Computed values

Task: estimate the r²SCAN result for V5Al2 (C2/m).
Answer: E_above_hull 88 meV per atom, atomization energy per atom 4.56 eV per atom, total density of states (TDOS) at EF 0.58 per eV per atom, band-structure Sommerfeld coefficient γ_band 9.52 mJ/(mol K²) and volumetric mass density 5.18 g cm⁻³

Q: What does r2SCAN+U give for K2UCl6 (P-1)?
A: The S_vib(50 K) is 78.3 J/(mol K), the S_vib(100 K) is 173.7 J/(mol K), the S_vib(200 K) is 304.2 J/(mol K), the S_vib(298 K) is 388.8 J/(mol K), the S_vib(600 K) is 541.8 J/(mol K) and the S_vib(1000 K) is 656.1 J/(mol K).

Q: What does PBEsol give for GaAl5P3Sb3 (Pmm2)?
A: The lowest Γ-point phonon frequency excluding acoustic modes (imaginary reported as negative) is 46.73 cm⁻¹, the average linear thermal expansion coefficient at 300 K is 3.219 ppm/K, the Grüneisen coefficient at a temperature of 300 K is 0.429, the heat capacity at constant pressure (300 K) is 264.8 J/(mol K) and the S at 298.15 K is 344.9 J/(mol K).

Task: estimate the r²SCAN result for Nb2MoRu (Fm-3m).
Answer: E_above_hull 0.0 meV per atom, atomization energy per atom 6.48 eV per atom, total density of states (TDOS) at EF 0.43 per eV per atom, band-structure Sommerfeld coefficient γ_band 4.04 mJ/(mol K²) and volumetric mass density 9.82 g cm⁻³

Q: What does PBEsol+DMFT give for a thin film exposing the (10-11) face of Ni2AuIn4 (with a thickness of about 7 Å, orientation given in the ordered crystal's own axes)?
A: The Sommerfeld parameter γ is 10.290 mJ/(mol K²).

Task: estimate the r²SCAN result for YPdAuIn (F-43m).
Answer: E_above_hull 41 meV per atom, atomization energy per atom 4.32 eV per atom, total density of states (TDOS) at EF 0.47 per eV per atom, band-structure Sommerfeld coefficient γ_band 4.48 mJ/(mol K²), volumetric mass density 10.47 g cm⁻³ and formation energy with SOC -0.812 eV per atom

Task: estimate the r²SCAN result for CeScNi2Ge2 (P-3m1).
Answer: E_above_hull 0.0 meV per atom, atomization energy per atom 5.00 eV per atom, total density of states (TDOS) at EF 0.53 per eV per atom, band-structure Sommerfeld coefficient γ_band 7.56 mJ/(mol K²) and volumetric mass density 7.03 g cm⁻³

Task: estimate the PBEsol+DMFT result for Ti4GePN2 (P-6m2).
Answer: Sommerfeld parameter γ 8.056 mJ/(mol K²)